{"compound": "tetragonal AgInSe2(110)/cubic InAs(110)", "method": "r²SCAN+rVV10 with dielectric-dependent hybrid r²SCAN band edges", "remark": "not checked against measurements", "valence band offset ΔE_v (positive if lower in InAs) [eV]": -0.53, "conduction band offset ΔE_c (positive if lower in InAs) [eV]": 0.23}
{"compound": "orthorhombic Ba2ZnAs2(010)/cubic PbS(100)", "method": "r²SCAN+rVV10 with HSE06 band edges", "valence band offset ΔE_v (positive if lower in PbS) [eV]": 0.34}
{"compound": "tetragonal ZnF2(110)/cubic GaP(110)", "method": "r²SCAN+rVV10 with HSE06 band edges", "valence band offset ΔE_v (positive if lower in GaP) [eV]": -3.94, "conduction band offset ΔE_c (positive if lower in GaP) [eV]": 0.00}
{"compound": "tetragonal ZnGeAs2(110)/tetragonal AlInP2(100) [zincblende (110)]", "method": "r²SCAN+rVV10", "remark": "not checked against measurements", "valence band offset ΔE_v (positive if lower in AlInP2) [eV]": 0.71, "conduction band offset ΔE_c (positive if lower in AlInP2) [eV]": -0.50}
{"compound": "Pmc21 AlGaN2(100) [wurtzite (11-20)] on P-4m2 AlGaAs2(112) [zincblende (110)]", "method": "r²SCAN+rVV10 with HSE06 band edges", "valence band offset ΔE_v (positive if lower in AlGaAs2) [eV]": -1.82, "conduction band offset ΔE_c (positive if lower in AlGaAs2) [eV]": 0.81}
{"compound": "Fm-3m CaSe(100) on F-43m LiZnP(110), fit 2", "method": "r²SCAN+rVV10 with HSE06 band edges", "valence band offset ΔE_v (positive if lower in LiZnP) [eV]": -1.02, "conduction band offset ΔE_c (positive if lower in LiZnP) [eV]": -0.0291}
{"compound": "P63/mmc MoSe2(0001) on P-3m1 Ag2BaS2(0001)", "method": "r²SCAN+rVV10 with HSE06 band edges", "valence band offset ΔE_v (positive if lower in Ag2BaS2) [eV]": -0.09, "conduction band offset ΔE_c (positive if lower in Ag2BaS2) [eV]": -0.68}
{"compound": "monoclinic Al2Ge2O7(110)/monoclinic BiScO3(010)", "method": "r²SCAN+rVV10 with HSE06 band edges", "valence band offset ΔE_v (positive if lower in BiScO3) [eV]": -1.08, "conduction band offset ΔE_c (positive if lower in BiScO3) [eV]": 0.991}
{"compound": "trigonal ZrS2(0001)/orthorhombic CrSBr(001)", "method": "r²SCAN+rVV10 with HSE06 band edges", "valence band offset ΔE_v (positive if lower in CrSBr) [eV]": 0.202, "conduction band offset ΔE_c (positive if lower in CrSBr) [eV]": 0.140}
{"compound": "rhombohedral KErTe2(0001)/rhombohedral RbTmO2(0001), lattice match 4", "method": "r²SCAN+rVV10 with HSE06 band edges", "remark": "4f levels left out", "valence band offset ΔE_v (positive if lower in RbTmO2) [eV]": 1.30, "conduction band offset ΔE_c (positive if lower in RbTmO2) [eV]": -2.17}
{"compound": "R-3 CaPtF6(12-32) on Pnnm PtO2(010)", "method": "r²SCAN+rVV10 with HSE06 band edges", "valence band offset ΔE_v (positive if lower in PtO2) [eV]": -1.69, "conduction band offset ΔE_c (positive if lower in PtO2) [eV]": 0.84}
{"compound": "cubic GaP(110)/cubic Si(110)", "experimental value": "the interface of GaP with Si: conduction band offset = 0.1 eV (in size, film, (111) face, MBE-grown Si/GaP(111) heterojunction, C-V profiling); the interface of Si with GaP: valence band offset = 0.8 eV (in size, (110) face, amorphous or crystalline Si on GaP(110), photoemission)", "method": "r²SCAN+rVV10 with HSE06 band edges", "valence band offset ΔE_v (positive if lower in Si) [eV]": -0.386, "conduction band offset ΔE_c (positive if lower in Si) [eV]": 0.711}
{"compound": "tetragonal Ba2HfS4(001)/tetragonal BaTe3(001)", "method": "r²SCAN+rVV10 with HSE06 band edges", "valence band offset ΔE_v (positive if lower in BaTe3) [eV]": -0.13, "conduction band offset ΔE_c (positive if lower in BaTe3) [eV]": 0.12}
{"compound": "cubic InSb(110)/zircon-type GdVO4(100)", "method": "r²SCAN+rVV10 with HSE06 band edges", "remark": "4f levels left out", "valence band offset ΔE_v (positive if lower in GdVO4) [eV]": 4.06}
{"compound": "cubic Bi4Si3O12(100)/cubic PbTe(100)", "method": "r²SCAN+rVV10 with HSE06 band edges", "valence band offset ΔE_v (positive if lower in PbTe) [eV]": -3.21, "conduction band offset ΔE_c (positive if lower in PbTe) [eV]": 1.24}
{"compound": "I-42d CuAlSe2(103) on I-42d CuInSe2(103)", "method": "r²SCAN+rVV10 with dielectric-dependent hybrid r²SCAN band edges", "remark": "not checked against measurements", "valence band offset ΔE_v (positive if lower in CuInSe2) [eV]": -0.31, "conduction band offset ΔE_c (positive if lower in CuInSe2) [eV]": 1.47}
{"compound": "cubic CdTe(110)/chalcopyrite AgInTe2(110)", "method": "r²SCAN+rVV10 with HSE06 band edges", "valence band offset ΔE_v (positive if lower in AgInTe2) [eV]": -0.253, "conduction band offset ΔE_c (positive if lower in AgInTe2) [eV]": 0.241}
{"compound": "PbFCl-type LaSF(001)/monoclinic V2Se9(110)", "method": "r²SCAN+rVV10 with HSE06 band edges", "valence band offset ΔE_v (positive if lower in V2Se9) [eV]": -0.93, "conduction band offset ΔE_c (positive if lower in V2Se9) [eV]": -0.11}
{"compound": "chalcopyrite CuAlTe2(103)/tetragonal AgGaSe2(103)", "method": "r²SCAN+rVV10", "remark": "not checked against measurements", "valence band offset ΔE_v (positive if lower in AgGaSe2) [eV]": 0.68, "conduction band offset ΔE_c (positive if lower in AgGaSe2) [eV]": 1.43}
{"compound": "cubic In2O3(110)/rhombohedral ZnTiO3(10-14)", "method": "r²SCAN+rVV10 with HSE06 band edges", "valence band offset ΔE_v (positive if lower in ZnTiO3) [eV]": 0.34, "conduction band offset ΔE_c (positive if lower in ZnTiO3) [eV]": -1.82}
{"compound": "rhombohedral KLaTe2(01-12)/hexagonal MoTe2(0001), lattice match 2", "method": "r²SCAN+rVV10 with HSE06 band edges", "valence band offset ΔE_v (positive if lower in MoTe2) [eV]": -0.848, "conduction band offset ΔE_c (positive if lower in MoTe2) [eV]": -0.0976}
{"compound": "tetragonal CuGaSe2(110)/tetragonal ZnSnP2(110)", "method": "HSE06", "remark": "not checked against measurements", "valence band offset ΔE_v (positive if lower in ZnSnP2) [eV]": 0.06, "conduction band offset ΔE_c (positive if lower in ZnSnP2) [eV]": -0.29}
{"compound": "P63/mmc WS2(0001) on Fm-3m SnTe(100)", "method": "r²SCAN+rVV10 with HSE06 band edges", "valence band offset ΔE_v (positive if lower in SnTe) [eV]": -1.10, "conduction band offset ΔE_c (positive if lower in SnTe) [eV]": 0.151}
{"compound": "tetragonal CuBSe2(103)/orthorhombic FeP2(010)", "method": "r²SCAN+rVV10 with HSE06 band edges", "valence band offset ΔE_v (positive if lower in FeP2) [eV]": 0.45, "conduction band offset ΔE_c (positive if lower in FeP2) [eV]": 1.18}